We ran PET-OMat-S (machine-learned potential) on SrCa3S4 (P4/mmm) and found that its frequency of the lowest Γ-point optical mode (negative values denote imaginary frequencies) is 74.26 cm-1.
We ran r2SCAN on Ni$_4$Pr$_3$Ge$_4$ (Immm) and found that its superconducting energy gap in the absence of 4f moments is 0.22 meV, its relative variation of the superconducting energy gap with 4f local moments excluded is 62 %, its London magnetic penetration depth with 4f moments neglected is 70 nm, its coherence length ξ neglecting 4f moments is 220 nm, its phonon-enhanced Sommerfeld coefficient is 27 mJ/(K² mol of formula units) and its N_↑(E$_F$) + N_↓(E$_F$) is 0.67 per eV per atom.
When MnNa$_6$O$_4$ (P6$_3$mc) is calculated with r²SCAN+U and HSE06 (remark: signs depend on the cell's orientation), the piezoelectric constant e$_{15}$ is 0.15 C/m2, the piezoelectric constant e$_{31}$ is 0.14 C/m2 and the piezoelectric constant e$_{33}$ is -0.32 C/m2.
When CrCo2GaC (P4/mmm) is calculated with r2SCAN, the spectral reflectance R(λ) at 450 nm is 43 %, the spectral reflectance R(λ) at 550 nm is 45 %, the spectral reflectance R(λ) at 633 nm is 50 % and the spectral reflectance R(λ) at 650 nm is 50 %.
When Li$_3$Co$_2$Hf$_3$ (P$\bar{6}$2m) is calculated with PBEsol, the volume per atom is 16.3 Å³ per atom.
When Cs4H2ClF (Imma) is calculated with r²SCAN+rVV10 shifted to the HSE06 gap, the lowest photon energy with direct absorption coefficient α$_{dir}$ ≥ 1 μm⁻¹ is 4.34 eV, the calculated absorption threshold measured from the band-gap energy is 0.10 eV, the lowest photon energy with direct absorption coefficient α$_{dir}$ ≥ 10 μm⁻¹ is 4.63 eV, the α at 589 nm (direct transitions only) is 0.00 per μm and the η$_{max}$ of an ideal 0.5 μm thick solar cell (direct transitions only) is 0.0 %.
We ran r2SCAN on BeHgS$_2$ (I$\bar{4}$2d) and found that its r2SCAN Boltzmann-transport lattice thermal conductivity κ$_l$ along the best-conducting direction at 300 K is 2.15 W/(m·K).
When holes in In$_4$BiAgS$_8$ (R3m) is calculated with r²SCAN with spin–orbit coupling (remark: The undoped crystal's own electrons and holes change the coefficient by 10 μV/K or more up to 10¹⁸ per cm³ at 300 K, up to 10¹⁹ at 600 K and up to 10²⁰ at 900 K, and the second set's often at heavier doping and lower temperature too. Those values, of which some even have their sign reversed, hang on the gap, and on giving electrons and holes the same relaxation time. r2SCAN usually makes a gap too narrow. HSE06 gives these bands a gap of 0.66 eV), the Seebeck coefficient at 900 K and a carrier concentration of 1e+18 cm⁻³ is -142 μV/K, the Seebeck coefficient at 900 K and a carrier concentration of 1e+19 cm⁻³ is -101 μV/K, the Seebeck coefficient at 900 K and a carrier concentration of 1e+20 cm⁻³ is 238 μV/K and the Seebeck coefficient at 900 K and a carrier concentration of 1e+21 cm⁻³ is 128 μV/K.
We ran r2SCAN on IrCoTa (P6$_3$/mmc) and found that its bare Drude plasma energy is 3.25 eV, its unscreened plasma energy (minimum over polarisation directions) is 2.80 eV, its lowest plasmon excitation energy is 10.94 eV, its percentage of solar radiation absorbed by an opaque slab is 45 %, its daylight transmittance of a 10 nm film is 15 % and its hyperbolic bandwidth is 0.00 eV.
We ran r²SCAN+rVV10 on SnTiZn$_2$O$_6$ (R3) and found that its formation enthalpy is -2.22 eV per atom.
We ran r²SCAN+rVV10 on Tl2PbGeCl6 (C2/m) and found that its absolute value of eQV_zz/h at the germanium nucleus is 3.40 MHz and its highest NQR transition frequency for Ge is 0.537 MHz.
When HoPdGe (Imm2) is calculated with r2SCAN, the ω$_p$ is 3.02 eV, the rms electron group velocity at E$_F$ is 4.24 ×10⁵ m/s, the ρ$_0$ × λ is 27.0 ×10⁻¹⁶ Ω m², the minimum unscreened plasma frequency is 2.09 eV, the max. plasma freq. is 3.94 eV and the ρλ product along the best axis is 14.8 ×10⁻¹⁶ Ω m².
When Ru$_6$V$_5$Nb (Cmmm) is calculated with r2SCAN, the niobium 4d density of states at the Fermi energy per eV per niobium atom is 0.67, the vanadium 3d density of states at the Fermi energy per eV per vanadium atom is 1.43 and the ruthenium 4d density of states at the Fermi energy per eV per ruthenium atom is 0.61.
We ran r2SCAN on Ag$_2$Sc$_3$Y (Pmc2$_1$) and found that its ratio of absorption cross-section to particle volume for a small sphere suspended in water at wavelengths of 400 to 700 nm is 22 μm²/μm³ and its ratio of absorption cross-section to particle volume for a small sphere suspended in water at wavelengths of 700 to 1350 nm is 6.0 μm²/μm³.
When I-43d Y2C3(110) on Fdd2 Au2O3(110) is calculated with r²SCAN+rVV10 with HSE06 band edges (remark: this method failed a lab check: a barrier's change between two metals on one substrate), the E$_c$ − E$_F$ at the interface is 1.05 eV and the E$_F$ − E$_v$ at the interface is 1.45 eV.
When V$_2$CPb (P6$_3$/mmc) is calculated with PET-OMat-S (machine-learned potential), the volume per atom is 14.5 Å³ per atom.
We ran r²SCAN+U on Ta$_4$Cu$_2$O$_{11}$ (C2/c) and found that its elastic modulus (E) is 134 GPa.
When NdHBr2 (P6_3/mmc) is calculated with r²SCAN+rVV10, the energy barrier for interlayer sliding is 1.17 meV/Å^2 and the interlayer sliding barrier (at the harder gap if there are two) is 1.17 meV/Å^2.
When electrons in V$_2$CdO$_6$ (C2/m) is calculated with HSE06 with spin–orbit coupling, the Seebeck coefficient at 900 K and a carrier concentration of 1e+18 cm⁻³ is -830 μV/K, the Seebeck coefficient at 900 K and a carrier concentration of 1e+19 cm⁻³ is -632 μV/K, the Seebeck coefficient at 900 K and a carrier concentration of 1e+20 cm⁻³ is -434 μV/K and the Seebeck coefficient at 900 K and a carrier concentration of 1e+21 cm⁻³ is -237 μV/K.
When Li4MoO5 (P-1) (at 300 K) is calculated with r2SCAN, the median free path of the heat carriers is 11 nm, the median phonon group velocity (heat-carrying modes) is 4.3 km s⁻¹ and the median phonon lifetime (heat-carrying modes) is 2.5 ps.
We ran r²SCAN+rVV10 with HSE06 band edges on substitutional bromine on the sulfur site (Br$_\text{S}$) in NbS$_3$-I (P$\bar{1}$) (2i site at (0.04, 0.13, 0.84), under the growth conditions most favorable for the defect) and found that its defect formation energy at the valence band maximum (q = +1) is 1.09 eV and its defect formation energy at the valence band maximum (q = -1) is 2.27 eV.
When AgRhCl4 (C2/m) is calculated with r²SCAN+rVV10, the effective hole mass parallel to b is 1.0 m_0, the m$_h$* (2° from c) is 1.3 m_0 and the hole effective mass at 2° from the normal to the bc plane is 12 m_0.
We ran r2SCAN on Al$_3$Ta$_5$ (C2/m) and found that its bare Drude plasma energy is 2.72 eV, its unscreened plasma energy (minimum over polarisation directions) is 2.22 eV, its lowest plasmon excitation energy is 20.38 eV, its percentage of solar radiation absorbed by an opaque slab is 44 %, its daylight transmittance of a 10 nm film is 20 % and its hyperbolic bandwidth is 0.00 eV.
When substitutional phosphorus on the silicon site (P$_\text{Si}$) in δ′-SrSiO$_3$ (crystallographic site 4e, x/a = 0.45, y/b = 0.65, z/c = 0.12) is calculated with HSE06, the trap level E$_t$ − E$_v$ (1+/1-) is 4.84 eV and the trap depth E$_c$ − E$_t$ (1+/1-) is 1.67 eV.
We ran r²SCAN+rVV10 on BiMgCa (I4/mmm) and found that its magnetic moment is 0.00 μ_B/atom.
When the (100) surface plane of Rb$_3$AsO$_4$ (Pnma) (terminated by O over 2 Rb) is calculated with r2SCAN, the calculated surface gap is 3.64 eV.
When AuPdTlCl$_6$ (Cm) is calculated with r²SCAN+rVV10, the ΔE$_{hull}$ is 71 meV/atom, the cohesive energy per atom is 2.75 eV per atom, the density ρ is 4.71 g/cc and the formation enthalpy with spin-orbit coupling is -0.681 eV per atom.
When Zr3Nb2Si3O (P63/mcm) is calculated with Meep, on r²SCAN, the dense L/S contrast of the mask is 95.9 % and the mask-induced best-focus difference between two pitches is 5.2 nm.
When Al$_2$B$_2$P$_3$As (P3m1) is calculated with PBEsol, the calculated E$_{gap}$ is 0.00 eV.
We ran r²SCAN shifted to the HSE06 gap with spin–orbit coupling on K2PtC2 (P-3m1) and found that its calculated absorption threshold measured from the band-gap energy is 0.04 eV and its η$_{max}$ of an ideal 0.5 μm thick solar cell (direct transitions only) is 32.3 %.
When Ti$_2$Zn$_3$O$_7$ (Cmc2$_1$) is calculated with GW (G0W0@r²SCAN), the calculated E$_{gap}$ is 4.51 eV.
We ran r²SCAN+D4 on AuY$_6$Te$_5$ (P$\bar{3}$m1) and found that its formation enthalpy is -1.44 eV per atom.